Simulation summary

At the r²SCAN level, Ba2P in Fd-3m shows a volume of the unit cell of 2401 Å³, a number of formula units Z of 16 and a volume per atom of 50.03 Å³.
At the GFN1-xTB (tight binding) level, NaCl-type InAs shows a unit cell volume (Z = 4) of 156.2 Å³.
At the LDA level, L10 AgPd in P4/mmm shows a volume of the conventional unit cell of 30.07 Å³ and a number of atoms in the cell of 2.
At the r²SCAN level, Ba₂SiSb₄ in C2/m shows a unit cell volume of 984.8 Å³ and a number of formula units Z of 4.